Computed values

1. Na2GdIO6 (P21/c): r²SCAN Curie–Weiss temperature -1.3 K
2. Ir2B3 (P63/mmc): SCAN V/N 10 Å^3/atom
3. CdSiN2 (I-42d): r²SCAN static k value 11
4. Ba3Sc2O5S (P4/mmm), at 600 K: r²SCAN κL 1.9 W/(m K), lattice thermal conductivity without isotope scattering 1.9 W/(m K), lattice thermal conductivity at a grain size of 100 nm 1.7 W/(m K), thermal diffusivity of the lattice 0.85 mm²/s, constant-volume volumetric heat capacity ρc_v 2.22 MJ/(m³ K), anharmonic phonon line width in % of frequency (heat-capacity-weighted average) 6.1
5. PtCu5Ga2 (Pbam): r²SCAN ΔEf -0.2 eV atom⁻¹
6. BaCaO2 (P4/mmm): r²SCAN stiffness matrix element C33 163.1 GPa, stiffness matrix element C44 47.12 GPa, isotropic Poisson ratio (VRH) 0.267, longitudinal acoustic velocity (polycrystalline average) 5.650 km s⁻¹, speed of sound (shear waves, polycrystal) 3.187 km s⁻¹, θD^el 402.4 K
7. Im-3m Na(110) on I-42d AgAlSe2(101): r2SCAN+rVV10 with HSE06 band edges (remark: this method failed a lab check: a barrier's change between two metals on one substrate) ΦBn 0.595 eV, ΦBp 1.72 eV
8. MgPd2Cu (I4/mmm): r²SCAN second-order elastic constant C11 228 GPa, second-order elastic constant C12 62.5 GPa, second-order elastic constant C13 123 GPa, second-order elastic constant C33 156 GPa, second-order elastic constant C44 81.9 GPa, second-order elastic constant C66 29.9 GPa
9. RbNaZrO3 (C2/c): HSE theoretical electronic band gap 5.3 eV
10. BiInO4 (P21/c), (11-1) surface: r²SCAN valence band maximum below the vacuum level 7.5 eV
11. MgVO(AsO4) (P2_12_12_1): r²SCAN largest on-site spin moment (sphere-integrated) 1.44 μB, min E(other magnetic orders) − min E(altermagnetic orders) -0.7 meV per magnetic atom
12. Ca4Ni2RuC5 (C2/m): r²SCAN theoretical electronic band gap 0.0 eV
13. Cs2MgCdAs2 (P-4m2): BEEF-vdW theoretical min. direct gap 0.585 eV
14. LiAg3Ir2O6 (C2/m): r²SCAN density of states at the Fermi level 0.24 per eV per atom
15. Ba5Sb3F (I4/mcm): r2SCAN+rVV10 vibrational free energy F_vib at T = 50 K 15 meV atom⁻¹, vibrational free energy F_vib at T = 100 K 6 meV atom⁻¹, vibrational free energy F_vib at T = 200 K -27 meV atom⁻¹, vibrational free energy F_vib at T = 298 K -72 meV atom⁻¹, vibrational free energy F_vib at T = 600 K -254 meV atom⁻¹, vibrational free energy F_vib at T = 1000 K -556 meV atom⁻¹
16. La4Ti3O12 (R-3): HSE optical permittivity ε_opt 5.05, real part of the refractive index 2.25, n_max − n_min 0.136, sub-gap reflectivity R 0.148, electronic polarisability 32.1 Å³ per formula unit
17. CaAgSbTe3 (P2_1/m), Sb(Ca): r2SCAN+rVV10 with HSE06 band edges unpaired electron number in the q = +1 state 0.00, unpaired electron number in the q = 0 state 1, unpaired electron number in the q = -1 state 0.00
18. LaRhBi (P-62m): r²SCAN Rh–Bi nearest-neighbor distance 2.91 Å, La–Rh nearest-neighbor distance 3.15 Å
19. Bi3In5S12 (C2/m), self-localized hole: r²SCAN level energy relative to the VBM (E − E_VBM) 0.50 eV, strain energy of the distorted lattice 0.50 eV, hopping energy barrier E_hop 0.00 eV
20. Sc3RuAl3Sn2 (P-62m): r²SCAN absorption cross section per unit volume of a small sphere in water from 400 to 700 nm 9.8 μm²/μm³, absorption cross section per unit volume of a small sphere in water from 700 to 1350 nm 4.3 μm²/μm³
21. ScInS2 (R-3m): r²SCAN ΔEf -1.5 eV atom⁻¹
22. Sr2GaGe (Amm2): r²SCAN spectral width of the hyperbolic regime 0.36 eV, mean imaginary dielectric constant ε₂ due to interband transitions at wavelengths of 800 to 2500 nm 8.6
23. hexagonal WSi2: r²SCAN G 166 GPa, Young's modulus (Y) 404 GPa [expt.: WSi2 (I4/mmm): shear modulus = 204 GPa, Young's modulus = 468 GPa]
24. Ca4Pt2FeNiN2 (I4/mmm): r²SCAN length of lattice vector a 7.013 Å, unit-cell edge length c 7.136 Å, volumetric mass density 6.558 g cm⁻³, average nearest-neighbor distance ⟨dNN⟩ 2.316 Å, smallest first-neighbour distance of nitrogen 1.783 Å, maximum distance from N to its first-shell neighbors 1.785 Å
25. ScTiAg4Al2 (P4/mmm): r²SCAN Bader volume averaged over Sc sites 11.0 Å³, Bader volume averaged over Ti sites 11.1 Å³, Bader volume averaged over Ag sites 22.1 Å³, Bader volume averaged over Al sites 12.8 Å³
26. K3TiCl7 (Cm): HSE theoretical minimum vertical gap between the valence and conduction bands 3.19 eV, bandgap calculated with spin–orbit coupling (SOC) 3.17 eV
27. PdCuAs6 (C2/m): r²SCAN density of states at the Fermi level 0.45 per eV per atom
28. V7Ge (Pm-3): WC ΔEf -0.2 eV atom⁻¹
29. NbMn3Rh4 (P4/mmm): r²SCAN L* 79, a* value 2, CIELAB yellow-blue coordinate b* -1, C*ab 2
30. YAuSi (Pnma), neutral O interstitial, 24-atom cell, from the pure elements: HSE (remark: doubtful: it includes the strain energy of another functional's geometry) formation enthalpy -3.3 eV
31. HfTi2Se4 (C2/m): r²SCAN electric field gradient Vzz at Hf -19.4 ×10²¹ V/m², EFG asymmetry parameter η at the Hf site 0.56, modulus of the hafnium nuclear quadrupole coupling e²Qq/h 1585 MHz, highest-frequency Hf NQR line 328 MHz, electric field gradient Vzz at Ti -2.31 ×10²¹ V/m², EFG asymmetry parameter η at the Ti site 0.92
32. cesium tellurium chloride (100) [Fm-3m]/Ca4Sb2O(001) [I4/mmm]: r2SCAN+rVV10 with HSE06 band edges valence band offset of the film with respect to the substrate -2.64 eV, conduction band offset of the film with respect to the substrate -0.815 eV